Computed values

At the r2SCAN meta-GGA level, BaCu<sub>7</sub>Zn<sub>5</sub> (space group Imm2, no. 44) shows a unscreened plasma energy of free electrons of 5.03 eV, a least unscreened plasma energy over polarisations of 4.93 eV, a lowest plasmon of 11.06 eV, a plasmonic quality −ε1/ε2 at 633 nm of 1.2, a sunlight absorbed by an opaque piece of 27 % and a daylight through a 10 nm film of 32 %. At the r2SCAN meta-GGA level, SrHgSn (space group P6<sub>3</sub>mc, no. 186) shows a unscreened plasma energy of free electrons of 1.50 eV, a least unscreened plasma energy over polarisations of 1.16 eV, a lowest plasmon of 10.51 eV, a plasmonic quality −ε1/ε2 at 633 nm of 0.08, a sunlight absorbed by an opaque piece of 42 % and a daylight through a 10 nm film of 15 %.